According to r2SCAN+D4, SbICl8 (Cm) has a net moment of 0.00 μB/formula unit.